Simulation summary

[DFT-r2SCAN] NaSrGaF6 (P312): cell volume V = 130.6 Å³, number of formula units Z = 1
[DFT-HSE06] trigonal Sn7Ge9 (P3m1, no. 156): cell volume V = 449.4 Å³, number of formula units Z = 1
[DFT-HSE06] K2NaHfOF5 (I4mm): cell volume V = 319.5 Å³, number of atoms in the cell = 20
[DFT-r2SCAN] tetragonal Ca2Pd4GeAs3 (P-4m2, no. 115): cell volume V (Z = 1) = 189.4 Å³
[r2SCAN+rVV10] Ba3EuI8 (I4/mmm): cell volume V = 1086 Å³, number of atoms in the cell = 24
[DFT-PBE] monoclinic LaScTa2Se8 (Cm, no. 8): cell volume V = 683.9 Å³, number of formula units Z = 2, volume per atom = 28.50 Å³
[DFT-PBEsol] monoclinic In3PAsSb (Cm, no. 8): cell volume V (24 atoms) = 702.7 Å³
[DFT-r2SCAN] tetragonal Ge7Si (P-4m2, no. 115): cell volume V = 179.5 Å³, number of formula units Z = 1
[MACE-MPA-0 (machine-learned potential)] monoclinic Mg4Pt2Ga3 (C2/m, no. 12): cell volume V = 328.1 Å³, number of formula units Z = 2, volume per atom = 18.23 Å³
[PBEsol+D3(BJ)] Mg2AgAlTe4 (I-42m): cell volume V (Z = 2) = 486.6 Å³
[DFT-r2SCAN] cubic Zr3TiSe8 (P-43m, no. 215): cell volume V = 281.8 Å³, number of formula units Z = 1
[DFT-r2SCAN] Na3TaS4 (I-42m): cell volume V (Z = 2) = 449.6 Å³
[DFT-r2SCAN] tetragonal SrCdCr2O8 (I-4m2, no. 119): cell volume V = 340.7 Å³, number of atoms in the cell = 24
[PET-OMAD-S (machine-learned potential)] tetragonal VWGe2Si2 (P4mm, no. 99): cell volume V (Z = 1) = 82.62 Å³
[DFT-r2SCAN] hexagonal Fe4SnSb (P-62m, no. 189): cell volume V (Z = 3) = 332.5 Å³
[PET-OMat-S (machine-learned potential)] cubic AlSb (F-43m, no. 216): cell volume V (8 atoms) = 241.8 Å³, volume per atom = 30.23 Å³